compound; symmetry; case; theory; result
Ca(V0.75Al0.25)2O4; P21/c, monoclinic; disordered solid solution; r2SCAN+U; mean sizes of spin moments in atomic spheres (V) 1.50 μB
CaRu0.5Rh0.5O3; Pnma, orthorhombic; disordered solid solution; DFT-r2SCAN; "mean sizes of spin moments in atomic spheres (Rh) 0.27 μB; mean sizes of spin moments in atomic spheres (Ru) 1.34 μB; mean sizes of spin moments in atomic spheres (O) 0.14 μB"
Zr2Co0.5Ir0.5; I4/mcm, tetragonal; disordered solid solution; DFT-r2SCAN; mean sizes of spin moments in atomic spheres (Co) 0.89 μB
Sr(Gd0.875Y0.125)2O4; Pnma, orthorhombic; disordered solid solution; DFT-r2SCAN; mean sizes of spin moments in atomic spheres (Gd) 6.84 μB
W0.75Cr0.25; Im-3m, cubic; disordered solid solution; DFT-r2SCAN; "mean sizes of spin moments in atomic spheres (Cr) 1.46 μB; mean sizes of spin moments in atomic spheres (W) 0.24 μB"
V0.5Mn0.5B2; P6/mmm, hexagonal; disordered solid solution; DFT-r2SCAN; "mean sizes of spin moments in atomic spheres (Mn) 2.84 μB; mean sizes of spin moments in atomic spheres (V) 0.40 μB"
Ni0.75Fe2.25P; I-4, tetragonal; disordered solid solution; DFT-r2SCAN; "mean sizes of spin moments in atomic spheres (Fe) 2.45 μB; mean sizes of spin moments in atomic spheres (Ni) 0.25 μB; mean sizes of spin moments in atomic spheres (P) 0.06 μB"
Ti0.25Cr0.75Rh3; Pm-3m, cubic; disordered solid solution; DFT-r2SCAN; "mean sizes of spin moments in atomic spheres (Cr) 2.82 μB; mean sizes of spin moments in atomic spheres (Ti) 0.25 μB"